Simulation summary

SnGe4Pb (P3m1) by DFT (LDA) => density of states within about 0.2 eV of the Fermi energy 0.133 states/eV per atom
Ho4BS3 (R-3m) by DFT (LDA) => E_form -1.67 eV/atom
Zr10Si7 (P-31m), (0001) slab, terminated by half a layer of Zr, with Zr3Si3 beneath by DFT-r2SCAN => surface formation energy 1.76 J/m^2
MgInGaSe4 (I-4), hole transport by HSE06 + SOC => maximum S²σ/τ at 300 K 11 ×10¹⁰ W/(m K² s), maximum S²σ/τ at 600 K 28 ×10¹⁰ W/(m K² s), maximum S²σ/τ at 900 K 41 ×10¹⁰ W/(m K² s)
CoGa6O (P2) by DFT-r2SCAN => crystal density 6.72 g/cm3, energy above the convex hull of competing phases 130 meV atom⁻¹, energy of cohesion 3.48 eV/atom, electronic DOS g(E_F) 0.24 per eV per atom
Y2Ti3B2 (P2/c) by DFT-r2SCAN => mean atomic volume 18.6 Å³ per atom
LaPdGaAl2, (100) film, about 9 Å thick ({100} on the underlying tetragonal axes), with In for the outermost Al by BEEF-vdW => density of states within about 0.2 eV of the Fermi energy 0.728 states/eV per atom
InAl11O17 (P63/mmc), -1% biaxial strain in the (10-10) plane by DFT-PBEsol => lowest optical phonon frequency at Γ (imaginary shown as negative) 36.67 cm⁻¹, average electronic part of the relative permittivity 3.272, orientationally averaged refractive index in the long-wavelength limit 1.809